Br at an interstitial site in Al$_{2}$O$_{3}$ glass (average over sites) was studied in HSE06 (remark: this method missed its lab check; a learned potential made the glass; only 2 of 6 sites gave a value), where its vertical trap level above the valence band edge for q = -1 → 0 equals 0.26 eV and its vertical defect level below E$_{c}$, charge state -1 to 0 equals 5.09 eV. An O-site vacancy in La$_{2}$Si$_{2}$O$_{7}$ glass (average over sites) was studied in HSE06 (remark: this method missed its lab check; a learned potential made the glass), where its vertical trap level above the valence band edge for q = +1 → +2 equals 1.06 eV, its vertical defect level below E$_{c}$, charge state +1 to +2 equals 4.78 eV, its vertical trap level above the valence band edge for q = +1 → 0 equals 4.79 eV, its vertical defect level below E$_{c}$, charge state +1 to 0 equals 1.04 eV, its vertical trap level above the valence band edge for q = 0 → +1 equals 0.79 eV and its vertical defect level below E$_{c}$, charge state 0 to +1 equals 5.05 eV.